Computed values

* In2AlGaTe3Se (Cm, #8): hybrid DFT (HSE06) calculated bandgap energy 0.83 eV
* NaCa2YFe2Nb2O12 (Cc): r2SCANh enthalpy of formation -2.83 eV per atom
* Sr5Cd4In (P4/mmm, #123): DFT (r2SCAN) unscreened Drude plasma frequency ħω_p 4.72 eV, lowest unscreened intraband plasma energy over electric-field directions 4.33 eV, ħω of the lowest plasmon 8.68 eV, plasmonic FOM (−Re ε/Im ε) at 633 nm 0.48, fraction of incident sunlight absorbed by an opaque specimen 33 %, T_lum (film thickness 10 nm) 38 %
* ScFe2GeC (Cmcm): r2SCAN+SOC Fe orbital magnetic moment (spin quantization axis along b) 0.052 μ_B
* Ni15O28 (P-1): r2SCAN+U shifted to the HSE06 gap calculated energy difference ΔE (absorption onset minus band gap) 0.32 eV, direct absorption edge (α = 10 μm⁻¹) 3.22 eV, α_dir(589 nm) 0.13 per μm, photovoltaic efficiency limit of a 0.5 μm film from direct optical transitions 14.1 %
* ordered Zr0.5Ti0.5Fe2 (F-43m, #216), double counting: fixed, bands: r2scan, kelvin: 600: r2SCAN+DMFT at 600 K with a fixed double counting magnetic-ion contribution to the states at the poorer edge of the DMFT gap (0 if there is no gap or a wide band sets it) 0.00 %
* Pd8Au2Te (C2/m, #12): DFT (r2SCAN) shortest Pd–Te distance 2.73 Å, NN Pd–Pd separation 2.76 Å, shortest Pd–Au distance 2.77 Å
* melt-quenched amorphous B70N30 (ρ = 3.190 g/cm³): r2SCAN+rVV10 (remark: a learned potential made the glass; the glass is under strong stress) high-frequency relative permittivity (ε_∞) 10.3, relative permittivity ε_r (static) 14.7
* Fm-3m ThN(111) on P63/mmc MoTe2(0001): r2SCAN+rVV10 (remark: this method failed a lab check: work of separation) ideal work of separation (W_sep) 1.52 J/m^2
* InGa3As3Sb (R3m, #160): DFT (r2SCAN) electronic DOS in a window of about ±0.2 eV centered on the Fermi energy 0.056 states/eV per atom
* Cs2CuAuBr6 (I4/mmm, #139): PBE0 calculated bandgap energy 2.00 eV
* KTeOF3 (P42/n, #86): DFT (r2SCAN) average on-site force constant of K 41 N/m, average on-site force constant of Te 449 N/m, average on-site force constant of O 240 N/m, average on-site force constant of F 89 N/m
* Cu2HfTe2S (C2/m): DFT (r2SCAN) shear modulus μ 25.1 GPa, Young's modulus (Y) 64.6 GPa, Poisson coefficient 0.29, theoretical density 7.07 g/cm^3, inverse volume compressibility 47.3 GPa, universal anisotropic index 0.64
* MgGeAs2(110) grown on AgAlSe2(110), fit 2: r2SCAN+rVV10 ideal work of adhesion 0.54 J/m^2, minimum atom–atom separation across the interface 2.49 Å, dipole-induced energy shift at the interface -0.25 eV
* Pt6Si5 (P21/m, #11), 300 K: DFT (r2SCAN) 3rd-order/2nd-order force ratio in percent for thermal displacements with classical statistics 18, percent of heat-carrying phonon scattering due to four-phonon processes 9, percentage contribution of tunneling to thermal conductivity 12
* NaTbP2S6 (P-1, #2): DFT (r2SCAN) bulk modulus B 29 GPa
* KCuZrS3 (Cmcm, #63), n-type carriers: HSE06+SOC maximum PF/τ at 300 K 20 ×10¹⁰ W/(m K² s), maximum PF/τ at 600 K 40 ×10¹⁰ W/(m K² s), maximum PF/τ at 900 K 54 ×10¹⁰ W/(m K² s)
* ordered Hf0.5Zr0.5O2 (P-1, #2): DFT (r2SCAN) K/G 2.03, longitudinal wave speed c_L 6.43 km/s, transverse speed of sound 3.51 km/s, Debye sound velocity v_D 3.91 km/s, Debye temperature θ_D 514 K, minimum lattice contribution to the thermal conductivity 1.5 W/m·K
* K2NaAgF4 (P2/m, #10): hybrid DFT (HSE06) calculated direct band gap 4.64 eV, calculated band gap including spin-orbit coupling 4.47 eV
* Hg4ZnS2Te3 (R3m, #160), using the Cd4ZnS2Te3 cell parameters: PET-MAD-S 1.6 (machine-learned potential) lowest zone-center optical phonon frequency (negative if imaginary) 16.06 cm^-1
* SrNiCu (P-6m2, #187): DFT (r2SCAN) real dielectric function ε_1(633 nm) 0.90, imaginary part of the dielectric constant at a wavelength of 633 nm 15
* Cu3VTe4 (I-4c2): hybrid DFT (HSE06) calculated direct band gap 0.70 eV
* K2CaCd2O4 (C2/m): r2SCAN+SOC energy separation of the spin-split valence bands 0.00 meV, valence-band spin-splitting constant 0.00 eV Å, spin splitting Δ_CB 0.00 meV, spin-splitting coefficient α_CB 0.00 eV Å
* 4H-SiC (P63mc), B on C's site next to vanadium (V, which isn't a vacancy) on Si's site: DFT (r2SCAN) transition level ε(0/1−) measured from the VBM 1.91 eV, transition level ε(1−/2−) measured from the VBM 2.61 eV
* Ta5Mo2 (C2/m, #12): DFT (r2SCAN) bulk modulus B 220 GPa
* Li8La7Ge10 (Cmmm, #65): DFT (r2SCAN) ε_2^inter(0.5 eV) 28, ε_2^inter(0.75 eV) 18, ε_2^inter(1 eV) 13, ε_2^inter(1.25 eV) 13, ε_2^inter(1.5 eV) 13, ε_2^inter(2 eV) 17
* LaCo2Si (Cmcm, #63): DFT (r2SCAN) bulk modulus B 104 GPa
* NiPS4 (P-1, #2): r2SCAN+rVV10 shifted to the HSE06 gap direct absorption edge (α = 10 μm⁻¹) 1.66 eV, photovoltaic efficiency limit of a 0.5 μm film from direct optical transitions 29.4 %
* Tl3La2TbS6 (C2/m, #12): r2SCAN+rVV10 La-site V_zz 5.86 ×10²¹ V/m², La-site field-gradient asymmetry parameter 0.14, La quadrupolar coupling constant C_Q (absolute value) 29.2 MHz, highest NQR transition frequency for La 6.24 MHz
* Ta2Mo (Fmmm, #69): DFT (r2SCAN) calculated bandgap energy 0.00 eV
* Ni2GaSi3 (C2221, #20): DFT (r2SCAN) unscreened Drude plasma frequency ħω_p 4.79 eV, lowest unscreened intraband plasma energy over electric-field directions 3.52 eV, ħω of the lowest plasmon 19.23 eV, fraction of incident sunlight absorbed by an opaque specimen 46 %, T_lum (film thickness 10 nm) 23 %, width of the hyperbolic region 0.00 eV
* Mg2AlCr3S8 (R-3m, #166), 600 K: DFT (r2SCAN) κ_L along a 8.6 W/m·K, b-direction phonon thermal conductivity k_ph 8.6 W/m·K, lattice thermal conductivity along the c axis 7.7 W/m·K